Calculated properties

Within DFT (r2SCAN), monoclinic SrGdAgS₃ [C2/m, #12] is found to have an electron effective mass along b of 0.35 m0, a c-axis electron effective mass of 0.39 m0 and a m_e* (⊥ bc) of 1.2 m0.

Within r2SCAN+rVV10, rhombohedral Na₂HfI₆ [R3̄, #148] is found to have an effective mass of conduction electrons within the a–b plane of 1.8 m0 and a c-axis electron effective mass of 11 m0.